Simulation summary

In5PAsSb3 (Imm2) by GGA-PBEsol => lowest zone-center optical phonon frequency (negative if imaginary) 32.41 cm^-1, directionally averaged lattice thermal conductivity κ_L at 300 K 7.148 W/(m K), orientation-averaged phonon thermal conductivity at 300 K for isotopically pure material 7.166 W/(m K)